Simulation summary

1. rocksalt indium(III) nitride (space group Fm-3m): PET-OMAD-S (machine-learned potential) Hill shear modulus 99.70 GPa, Young's modulus (Voigt–Reuss–Hill average) 250.7 GPa, stiffness matrix element C11 270.6 GPa, stiffness matrix element C12 122.7 GPa, stiffness matrix element C44 121.8 GPa, Γ-point frequency of the computational cell's topmost phonon branch 489.8 cm^-1
2. cubic NiSn2 (space group Fm-3m): hybrid DFT (HSE06) Hill shear modulus 36.84 GPa, Young's modulus (Voigt–Reuss–Hill average) 97.85 GPa, νH 0.328, polycrystalline longitudinal sound velocity 4.181 km s⁻¹, transverse sound velocity vt of the polycrystalline aggregate 2.115 km s⁻¹, Debye temperature ΘD from the average sound velocity 260.5 K
3. rhombohedral ordered BaSr0.5Ca0.5BiBr (space group R3m): rev-vdW-DF2 Hill shear modulus 11.42 GPa, Young's modulus (Voigt–Reuss–Hill average) 29.87 GPa, Γ-point frequency of the computational cell's topmost phonon branch 149.2 cm^-1, ΔH_mix relative to BaCaBiBr (R-3m) and BaSrBiBr (R-3m) 5.494 meV atom⁻¹, νH 0.308, polycrystalline longitudinal sound velocity 2.916 km s⁻¹
4. monoclinic CTaTi (space group P2_1/m): SevenNet-0 (machine-learned potential) (remark: doubtful: the cell is unstable against strain in DFT) Hill shear modulus 71.80 GPa, Young's modulus (Voigt–Reuss–Hill average) 190.6 GPa, νH 0.327, polycrystalline longitudinal sound velocity 5.352 km s⁻¹, transverse sound velocity vt of the polycrystalline aggregate 2.713 km s⁻¹, Debye temperature ΘD from the average sound velocity 378.7 K
5. Au2AgIn (space group I4/mmm): PET-OMat-S (machine-learned potential) Hill shear modulus 12.27 GPa, Young's modulus (Voigt–Reuss–Hill average) 35.28 GPa, stiffness matrix element C11 104.7 GPa, stiffness matrix element C12 81.81 GPa, stiffness matrix element C13 93.74 GPa, stiffness matrix element C33 105.0 GPa
6. YIn3AlN5 (space group R3m): SevenNet-0 (machine-learned potential) Hill shear modulus 42.75 GPa, Young's modulus (Voigt–Reuss–Hill average) 114.4 GPa, stiffness matrix element C11 186.9 GPa, stiffness matrix element C12 84.50 GPa, stiffness matrix element C13 72.34 GPa, stiffness matrix element C33 229.6 GPa
7. trigonal ordered K0.5Li0.5BeSb (space group P-3m1): PET-OMAD-S+D3(BJ) (machine-learned potential) Hill shear modulus 28.00 GPa, Young's modulus (Voigt–Reuss–Hill average) 69.66 GPa, stiffness matrix element C11 117.0 GPa, stiffness matrix element C12 28.01 GPa, stiffness matrix element C13 18.40 GPa, stiffness matrix element C33 64.24 GPa
8. rhombohedral ordered Cd0.25Zn0.75S0.5Te0.5 (space group R3m): PET-OMat-S (machine-learned potential) Hill shear modulus 19.62 GPa, Young's modulus (Voigt–Reuss–Hill average) 51.63 GPa, stiffness matrix element C11 73.46 GPa, stiffness matrix element C12 29.48 GPa, stiffness matrix element C13 29.42 GPa, stiffness matrix element C33 100.1 GPa
9. Nb4Zn (space group Fmmm): MACE-MPA-0 (machine-learned potential) Hill shear modulus 41.04 GPa, Young's modulus (Voigt–Reuss–Hill average) 113.7 GPa, νH 0.385, polycrystalline longitudinal sound velocity 5.146 km s⁻¹, transverse sound velocity vt of the polycrystalline aggregate 2.223 km s⁻¹, Debye temperature ΘD from the average sound velocity 288.1 K
10. Hg5SeTe4 (space group Cm): SevenNet-0+D3(BJ) (machine-learned potential) Hill shear modulus 5.81 GPa, Young's modulus (Voigt–Reuss–Hill average) 16.64 GPa, νH 0.431, polycrystalline longitudinal sound velocity 2.486 km s⁻¹, transverse sound velocity vt of the polycrystalline aggregate 0.866 km s⁻¹, Debye temperature ΘD from the average sound velocity 90.38 K
11. tetragonal GaGeNaO4 (space group I-4): MACE-MPA-0 (machine-learned potential) Hill shear modulus 24.78 GPa, Young's modulus (Voigt–Reuss–Hill average) 63.33 GPa, stiffness matrix element C11 88.78 GPa, stiffness matrix element C12 26.89 GPa, stiffness matrix element C13 37.85 GPa, stiffness matrix element C33 53.28 GPa
12. rhombohedral P2ScTa (space group R-3m): PET-OMAD-S (machine-learned potential) Hill shear modulus 67.62 GPa, Young's modulus (Voigt–Reuss–Hill average) 174.7 GPa, stiffness matrix element C11 230.0 GPa, stiffness matrix element C12 81.33 GPa, stiffness matrix element C13 111.0 GPa, stiffness matrix element C33 192.3 GPa